Simulation summary

According to HSE, triclinic SeS2(100) surface (P1) (top layer S, then 2 Se, from the bulk band edges) has a surface electron affinity χ of 3.70 eV.